Computed values

Crystal, Space group, System, Theory, Result
orthorhombic BaCaTa2O7, Immm, -, DFT-r2SCAN, modulus of rigidity 75.7 GPa; Young's modulus E 192 GPa; Poisson's ratio 0.27; calculated density 7.00 g/cm³; hydrostatic bulk modulus 133 GPa; universal anisotropy index A^U 0.94
trigonal ordered Cd0.5Zn0.5Se, P3m1, Se interstitial, r2SCAN+rVV10 with HSE06 band edges, N_unpaired (q = +1) 1; N_unpaired (q = 0) 0.00